Simulation summary

CsH2PtRb (R3m) / HSE / theoretical band gap: 3.23 eV
F2Hf2O9Pb3 (C2/c) / HSE / theoretical band gap: 1.43 eV
Na2NdHoO4 (I-4m2) / HSE (remark: 4f levels left out) / theoretical band gap: 5.29 eV
Co4Ti5Zr (P4/mmm) / r²SCAN / theoretical band gap: 0.00 eV